Simulation summary

SnSi7 (R3m, rhombohedral) was studied in PET-MAD-S 1.6 (machine-learned potential), where its unit-cell volume (hexagonal axes) equals 522.9 Å³ and its number of formula units Z equals 3.

NdPt3 (Pm-3m) was studied in r2SCAN, where its volume of the conventional unit cell equals 72.68 Å³ and its number of atoms in the cell equals 4.

Within r2SCAN, MgPt5P (P4/mmm, tetragonal) is found to have a cell volume (7 atoms) of 106.3 Å³.

Within PBE, Fe2Co2PdNi (P4/mmm, tetragonal) is found to have a cell volume V of 73.08 Å³ and a number of atoms in the cell of 6.

SrCa7Ge16O40 (C2, monoclinic) was studied in HSE06, where its conventional cell volume equals 1473 Å³ and its number of formula units Z equals 2.

cesium hexachloropalladate(IV) (Cs2PdCl6) (Fm-3m, cubic) was studied in r2SCAN+rVV10, where its unit cell volume equals 1035 Å³, its number of atoms in the cell equals 36 and its volume per atom equals 28.75 Å³.

Within SG4, BaAgSeF (P4/nmm, tetragonal) is found to have a unit cell volume of 171.5 Å³ and a number of formula units Z of 2.

beta-tin (I4_1/amd, tetragonal) was studied in PW91, where its unit cell volume equals 113.1 Å³ and its number of atoms in the cell equals 4.